DFT results

formula & space group & case & functional & remark & result \\
\hline
La$_{2}$FeAl$_{3}$ intermetallic & P6$_{3}$/mmc, #194 & - & r2SCAN & - & energy above hull 79 meV/atom; cohesive energy 4.24 eV/atom; states at Fermi level 0.65 per eV per atom; unenhanced Sommerfeld coefficient 9.24 mJ/(mol K²); density 5.31 g/cm³ \\
Sc$_{8}$CO$_{3}$N$_{3}$ & R-3m, #166 & - & r2SCAN & - & energy above hull 15 meV/atom; cohesive energy 6.53 eV/atom; states at Fermi level 0.31 per eV per atom; unenhanced Sommerfeld coefficient 10.8 mJ/(mol K²); density 4.18 g/cm³ \\
ZrTiIr6 & Fm-3m & 1 + 1 superlattice & PBEsol+DMFT & - & electronic heat capacity coefficient γ 13.616 mJ/(mol K²) \\
amorphous Al$_{0.8}$Si$_{0.12}$B$_{0.08}$O$_{1.003}$N$_{0.371}$ & - & - & r²SCAN+rVV10 & a learned potential made the glass & vibrational entropy at 300 K 1.49 k_B per atom; zero-point energy 97.4 meV/atom \\
MgNi2Pb & Fm-3m & - & a learned potential, quasi-harmonic to first order, at constant pressure, on a structure that the potential relaxed and DFT didn't & - & heat capacity at constant pressure at 300 K by a learned potential 100.8 J/(mol K) \\
barium lanthanum sulfide BaLa$_{2}$S$_{4}$ & I-42d, #122 & - & r²SCAN+rVV10 & - & vibrational entropy (50 K) 25.2 J/(mol K); vibrational entropy (100 K) 81.9 J/(mol K); vibrational entropy (200 K) 175.0 J/(mol K); vibrational entropy (298 K) 238.7 J/(mol K); vibrational entropy (600 K) 357.0 J/(mol K); vibrational entropy (1000 K) 445.2 J/(mol K) \\
Li5Zn2Ni3In5O15 & Imm2 & - & harmonic phonons (r²SCAN, with PBEsol+U's Born charges) & - & ratio of the lowest phonon gap's upper edge to its lower (1 if there is no gap) by r2SCAN 1; zero-point energy by r2SCAN 57.9 meV per atom; vibrational entropy at 298 K by r2SCAN 609 J/(mol K); harmonic heat capacity at 298 K by r2SCAN 609 J/(mol K); harmonic heat capacity per volume at 298 K by r2SCAN 3.31 MJ/(m³·K) \\
Y2Co12As7 & P-6 & - & r2SCAN & - & energy above hull 62 meV/atom; cohesive energy 4.43 eV/atom; states at Fermi level 0.41 per eV per atom; unenhanced Sommerfeld coefficient 20.4 mJ/(mol K²); density 8.37 g/cm³ \\
Ca$_{4}$AuAl intermetallic & P2$_{1}$/m, #11 & - & r2SCAN & - & energy above hull 75 meV/atom; cohesive energy 2.92 eV/atom; states at Fermi level 0.68 per eV per atom; unenhanced Sommerfeld coefficient 9.60 mJ/(mol K²); density 3.54 g/cm³; formation energy with spin-orbit coupling -0.368 eV/atom \\
beta-MoGe2 & I4/mmm & - & PBEsol+DMFT & - & electronic heat capacity coefficient γ 1.335 mJ/(mol K²) \\
C8H12S2 & Cmce & - & r²SCAN+rVV10 & - & isochoric heat capacity (50 K) 44 J/(mol K); isochoric heat capacity (100 K) 84 J/(mol K); isochoric heat capacity (200 K) 139 J/(mol K); isochoric heat capacity (298 K) 191 J/(mol K); isochoric heat capacity (600 K) 323 J/(mol K); isochoric heat capacity (1000 K) 414 J/(mol K) \\
Ag$_{12}$ZnAl$_{3}$ intermetallic & P4/mmm, #123 & - & r2SCAN & - & energy above hull 43 meV/atom; cohesive energy 2.94 eV/atom; states at Fermi level 0.29 per eV per atom; unenhanced Sommerfeld coefficient 10.9 mJ/(mol K²); density 9.00 g/cm³ \\
Y$_{6}$SbP$_{4}$ & Cmcm, #63 & - & r2SCAN & - & energy above hull 0.0 meV/atom; cohesive energy 5.36 eV/atom; states at Fermi level 0.36 per eV per atom; unenhanced Sommerfeld coefficient 9.2 mJ/(mol K²); density 4.72 g/cm³; formation energy with spin-orbit coupling -1.654 eV/atom \\
Hf$_{3}$FeZn$_{2}$ intermetallic & Cmmm, #65 & - & r2SCAN & - & energy above hull 31 meV/atom; cohesive energy 4.66 eV/atom; states at Fermi level 0.53 per eV per atom; unenhanced Sommerfeld coefficient 7.56 mJ/(mol K²); density 11.64 g/cm³; formation energy with spin-orbit coupling -0.210 eV/atom \\
YRhPb intermetallic & P4/nmm, #129 & - & PBEsol+DMFT & - & electronic heat capacity coefficient γ 3.681 mJ/(mol K²) \\
Sc$_{6}$ZnIn$_{5}$ intermetallic & Cmmm, #65 & - & r2SCAN & - & energy above hull 18 meV/atom; cohesive energy 3.65 eV/atom; states at Fermi level 0.49 per eV per atom; unenhanced Sommerfeld coefficient 14.0 mJ/(mol K²); density 5.81 g/cm³ \\